DFT results

compound & symmetry & system & functional & mean lattice thermal conductivity κ$_L$ at 200 K (BTE, machine learning potential) [W/mK] & lattice thermal conductivity along the most conductive direction at 200 K from the Boltzmann transport equation with a machine-learned potential [W/mK] & lattice thermal conductivity along the least conductive direction at 200 K (BTE, machine-learned potential) [W/mK] & highest-to-lowest directional ratio of lattice thermal conductivity κ$_l$ at 200 K obtained by solving the BTE with a machine learning potential (MLP) & mean lattice contribution to the thermal conductivity at 200 K with all elements monoisotopic (Boltzmann equation, machine-learnt potential) [W/mK] & average phonon broadening relative to mode frequency at 200 K from the BTE with a machine-learning force field [%] \\
\hline
RbNaI2 & R-3m & temperature: 200 & Boltzmann equation in PET-MAD, on a structure that the potential relaxed and DFT didn't & 0.95 & 1.39 & 0.73 & 1.91 & 0.95 & 6.7 \\
NaI & R-3m, rhombohedral & temperature: 200 & Boltzmann equation in PET-MAD, on a structure that the potential relaxed and DFT didn't & 1.69 & 1.85 & 1.61 & 1.15 & 1.69 & 4.9 \\